DFT results

We ran r²SCAN on MoPt2-type CrNi2 and found that its volume is 11.1 Å3/atom.
We ran r²SCAN on F6 Ga1 Sr1 in Fm-3m and found that its volume is 19.8 Å3/atom.
We ran r2SCAN+rVV10 on As2 S3 Si3 in P2_1/c and found that its volume is 22.5 Å3/atom.
We ran r2SCAN+rVV10 on Ni4 Sn6 Y1 in I-42m and found that its volume is 19.1 Å3/atom.
When Ba5 I1 Te4 in Immm is calculated with r2SCAN+rVV10, the volume is 42.7 Å3/atom.
We ran HSE06 on Al4 Ga3 P7 in I-4m2 and found that its volume is 20.5 Å3/atom.
When Al1 Hf1 O6 V1 in P2_1/c is calculated with r²SCAN, the volume is 10.3 Å3/atom.
When C3 Ge1 Si4 in P-43m ((001) biaxial strain, ε = -0.8%) is calculated with r2SCAN+D3(BJ), the volume is 12.4 Å3/atom.